Fe1 Ga1 La3 S7 (space group P63, #173) by DFT-r2SCAN → shear modulus 26.0 GPa, Young's modulus 68.0 GPa, Poisson ratio 0.31, density 4.64 g/cm³, hydrostatic bulk modulus 58.1 GPa, universal anisotropy index 0.63
Cd1 Ga4 In2 Mg4 O24 P4 (space group C2/m, #12) by r²SCAN+rVV10 → shear modulus 65 GPa, Young's modulus 167 GPa
ordered W0.875Mo0.125Se2 (space group P-6m2, #187) by r²SCAN+rVV10 → shear modulus 37.6 GPa, Young's modulus 90.8 GPa, Poisson ratio 0.21, density 8.86 g/cm³, hydrostatic bulk modulus 38.9 GPa, universal anisotropy index 4.4
Ba5SrIr4O18 (space group C2) by DFT-r2SCAN → shear modulus 29 GPa, Young's modulus 77 GPa
Cu2 Ga1 Ge1 La1 (space group P4/nmm, #129) by DFT-r2SCAN → shear modulus 56.8 GPa, Young's modulus 143 GPa, Poisson ratio 0.26, density 7.50 g/cm³, hydrostatic bulk modulus 99.5 GPa, universal anisotropy index 0.39
N39 Nb6 Ti30 W1 (space group P-31m, #162) by DFT-r2SCAN → shear modulus 190 GPa, Young's modulus 467 GPa
Mo1 Pd1 V2 (space group P4/nmm, #129) by DFT-r2SCAN → shear modulus 50.8 GPa, Young's modulus 141 GPa, Poisson ratio 0.39, density 8.86 g/cm³, hydrostatic bulk modulus 210 GPa, universal anisotropy index 1.1
B1 Sb6 Zr10 (space group P-31m, #162) by DFT-r2SCAN → shear modulus 62.8 GPa, Young's modulus 161 GPa, Poisson ratio 0.28, density 7.63 g/cm³, hydrostatic bulk modulus 121 GPa, universal anisotropy index 0.54
BaB2O4 (space group Pbcn) by DFT-r2SCAN → shear modulus 30.5 GPa, Young's modulus 79.4 GPa, Poisson ratio 0.30, density 3.75 g/cm³, hydrostatic bulk modulus 52.3 GPa, universal anisotropy index 4.3 [measured: BaB2O4 (β, R3): bulk modulus = 60.6 GPa; BaB2O4 (phase not stated): shear modulus = 11 GPa, Young's modulus = 30 GPa, Poisson's ratio = 0.41; BaB2O4 (β, R3c): density = 3.85 g/cm³ (single crystal)]
Ce4 Cu1 O9 (space group Fmmm, #69) by DFT-r2SCAN → shear modulus 69 GPa, Young's modulus 184 GPa
Fe11 Ge5 (space group P4/mmm, #123) by DFT-r2SCAN → shear modulus 40.5 GPa, Young's modulus 111 GPa, Poisson ratio 0.38, density 8.06 g/cm³, hydrostatic bulk modulus 152 GPa, universal anisotropy index 7.1
Eu3 Ga1 O6 (space group Cmc21, #36) by DFT-r2SCAN → shear modulus 58.2 GPa, Young's modulus 153 GPa, Poisson ratio 0.31, density 7.33 g/cm³, hydrostatic bulk modulus 132 GPa, universal anisotropy index 0.28